Calculated properties

We ran DFT (r2SCAN) on NbBiO<sub>4</sub> (P-1, No. 2) and found that its mean electron effective mass is 1.06 electron masses.